[rVV10] 1T-PtSe2 (space group P-3m1): unit cell volume = 65.31 Å³, number of atoms in the cell = 3, volume per atom = 21.77 Å³
[r2SCAN+rVV10] tetragonal Ni5GeSn (space group P4/mmm): volume of the conventional unit cell (Z = 1) = 89.82 Å³
[BLYP] monoclinic In4TeS (space group C2/m): volume of the conventional unit cell = 866.7 Å³, number of formula units Z = 4
[r2SCAN] Er2Fe2Tl (space group Cmmm): cell volume = 208.6 Å³, number of formula units Z = 2
[SG4] monoclinic Ba3SrCa2F6 (space group C2/m): volume of the unit cell (Z = 2) = 634.2 Å³
[PET-MAD-S 1.6 (machine-learned potential)] Au2PdIn (space group P4/mmm): conventional cell volume (4 atoms) = 70.08 Å³
[r2SCAN] trigonal CV2 (space group P-3m1): volume of the conventional unit cell (Z = 1) = 32.27 Å³
[r2SCAN] monoclinic Zn7Sb2O12 (space group C2/c): unit cell volume (84 atoms) = 952.6 Å³
[r2SCAN] V2Pt (space group I4/mmm): unit cell volume = 83.70 Å³, number of formula units Z = 2
[vdW-DF3-opt1] trigonal La6Cu2SiGeSe14 (space group P3): unit cell volume = 599.4 Å³, number of atoms in the cell = 24, volume per atom = 24.97 Å³
[r2SCAN] Ta2Nb6Co (space group Immm): unit cell volume (Z = 2) = 308.2 Å³
[revPBE] tetragonal Ag6InSn (space group P4/mmm): cell volume (8 atoms) = 160.1 Å³